According to r2SCAN+rVV10 with HSE06 band edges, the orthorhombic Ag3PS4(010)/tetragonal ZrO2(101) heterojunction has a valence offset (film less substrate) of 2.31 eV and a conduction offset (film less substrate) of -1.08 eV.

At the r2SCAN+rVV10 with HSE06 band edges level, the cubic Ge(110)/tetragonal MgAs4(100) heterojunction shows a valence offset (film less substrate) of 0.45 eV and a conduction offset (film less substrate) of -0.28 eV.

According to r2SCAN+rVV10 with HSE06 band edges, F-43m CdTe(110) on Pnma CaTiO3(001) has a valence offset (film less substrate) of 2.65 eV and a conduction offset (film less substrate) of 0.02 eV.

At the r2SCAN+rVV10 with HSE06 band edges level, the orthorhombic CsS(101)/rhombohedral Bi2Te2Se(0001) heterojunction shows a valence offset (film less substrate) of 0.651 eV and a conduction offset (film less substrate) of 3.06 eV.

According to r2SCAN+rVV10 with HSE06 band edges, the orthorhombic V2MoO8(010)/cubic Si(110) heterojunction has a valence offset (film less substrate) of -0.94 eV and a conduction offset (film less substrate) of -0.11 eV.

At the r2SCAN+rVV10 with HSE06 band edges level, the rhombohedral IrF3(11-20)/tetragonal MgF2(101) heterojunction shows a valence offset (film less substrate) of 3.98 eV and a conduction offset (film less substrate) of -2.42 eV.

At the r2SCAN+rVV10 with HSE06 band edges level, the rhombohedral BaGeF6(01-12)/rhombohedral AlF3(10-14) heterojunction shows a valence offset (film less substrate) of 1.29 eV and a conduction offset (film less substrate) of -0.90 eV.

According to r2SCAN+rVV10 with HSE06 band edges, the scheelite-type SrZnF4(112)/cubic MnS(100) heterojunction has a valence offset (film less substrate) of -4.35 eV and a conduction offset (film less substrate) of 0.488 eV.